r²SCAN run on Sm2SiO4Te (Pbcm, #57) finished: Te 5s electron count per atom (filled states) = 1.7, occupied Te 5s band center relative to the valence band maximum = -10.57 eV, Te 5p electron count per atom (filled states) = 4.6, occupied Te 5p band center relative to the valence band maximum = -1.79 eV
r2SCAN+U run on Mn2OF3 (Pnma) finished: net magnetic moment μ = 0.00 μB per atom
r²SCAN run on La2SnS5 (Pbam, #55), (221) surface plane, top layer LaS, then S, from the bulk band edges finished: surface electron affinity χ = 4.40 eV
r²SCAN run on bulk 2H-MoS2, interstitial H diffusion, +1 charge state (remark: this method missed its lab check) finished: (0 0 1) in-plane migration barrier = 0.19 eV
PBEsol run on LaZnGa3 (I4mm) (remark: without LO-TO splitting) finished: maximum zone-center phonon frequency (no LO-TO splitting) = 234 cm^-1
MGGAC run on Pt5Al (P4/mmm), (110) surface, 9.8 Å film finished: work function Φ = 5.29 eV
r²SCAN run on Bi14MoO24 (P1, #1) (remark: signs depend on the cell's orientation) finished: second-harmonic generation coefficient d13 = 0.52 pm/V, second-harmonic generation coefficient d11 = -0.42 pm/V, second-harmonic generation coefficient d23 = -0.10 pm/V, second-harmonic generation coefficient d14 = -0.07 pm/V
r2SCAN+rVV10 run on C30H26CuN4O4 (P-1, #2) finished: copper electric field gradient (Vzz) = -5.86 ×10²¹ V/m², EFG asymmetry (Cu) = 0.71, magnitude of CQ(Cu) = 31.2 MHz, max. NQR freq. (Cu) = 16.8 MHz
r²SCAN run on AgBF4 (Pnma, #62) finished: formation energy = -2.52 eV per atom
r²SCAN run on Zr2Al (I4/mcm, #140) finished: D(EF) = 0.94 per eV per atom
r²SCAN run on BaAuZn2P (I4mm, #107) finished: volume per atom = 21.3 Å³/atom
r2SCAN + SOC run on ScSi4B18C (C2/m, #12), electron transport (remark: The undoped crystal's own electrons and holes change the coefficient by 10 μV/K or more up to 10¹⁸ per cm³ at 900 K, and the second set's often at heavier doping and lower temperature too. Those values hang on the gap, and on giving electrons and holes the same relaxation time. r2SCAN usually makes a gap too narrow) finished: peak relaxation-time-normalized power factor at room temperature = 7.1 ×10¹⁰ W/(m K² s), peak relaxation-time-normalized power factor at 600 K = 19 ×10¹⁰ W/(m K² s), peak relaxation-time-normalized power factor at 900 K = 29 ×10¹⁰ W/(m K² s)
r²SCAN run on KNa2P3O9 (P-1, #2) finished: valence-band separation Ev1 − Ev2 = 0.08 eV
r²SCAN run on Nb2Co3Pt2 (C2/m, #12) finished: (ρλ)_max (worst transport axis) = 23.1 ×10⁻¹⁶ Ω m², current spin polarisation P = 13 %
r2SCAN+U run on Cu3CoCl2F6 (C2/m) finished: nearest-neighbour Cu–F distance = 1.93 Å, nearest-neighbour Co–F distance = 2.06 Å, nearest-neighbour Cu–Cl distance = 2.23 Å
r²SCAN run on HfPd4Au3 (P4/mmm, #123) finished: Drude plasma frequency = 4.00 eV, rms band velocity at the Fermi level = 6.80 ×10⁵ m/s, bulk resistivity × electron mean free path = 22.7 ×10⁻¹⁶ Ω m², minimum plasma frequency = 2.96 eV, ωp,max = 4.43 eV, resistivity–mean free path product along the best axis = 19.1 ×10⁻¹⁶ Ω m²
r2SCAN+rVV10 with HSE06 band edges run on ordered Mg0.5Hg0.25Zn0.25Se (I-42m, #121), missing Se atom, under the most favorable growth conditions for the defect (remark: further charges may be stable) finished: formation energy (EF = Eg/2) = 2.06 eV
r2SCAN+rVV10 with HSE06 band edges run on Cmcm TiSi2(021) on P21/m HfS3(001) (remark: this method failed a lab check: a barrier's change between two metals on one substrate) finished: Schottky barrier to the conduction band = 0.06 eV, Schottky barrier to the valence band = 1.88 eV
r2SCAN+rVV10 run on amorphous Ga21Se79 (remark: a learned potential made the glass; this method failed its lab check; its conductivities tend to be low) finished: kAF (T = 300 K) = 0.153 W/(m·K), coefficient of thermal diffusivity at room temperature = 0.111 mm²/s
PET-OMat-S (machine-learned potential) run on AgHg2GaTe4 (I-42m, #121) finished: bulk modulus = 35 GPa
HSE06 run on NaTl2TiF6 (I4/mmm, #139) finished: largest magnitude of the magnetisation integrated over one Ti-centred atomic sphere = 0.71 μ_B
PBEsol run on AgCdSn (I4mm, #107) finished: orientationally averaged unscreened plasma frequency = 8.582 eV, ωp (basal plane) = 9.008 eV, Drude plasma energy ħω_p along the c axis = 7.659 eV, ⟨ρλ⟩ (orientational average) = 8.641 10⁻¹⁶ Ω m², ρ0λ within the basal plane = 7.886 10⁻¹⁶ Ω m², ρ0λ along c = 10.69 10⁻¹⁶ Ω m²
PET-OMAD-S (machine-learned potential) run on Ta2Sn (I4/mmm, #139) finished: formation energy = -0.02 eV per atom
rev-vdW-DF2 run on ScAlCO (P63mc) finished: net magnetic moment μ = 0.00 μB per atom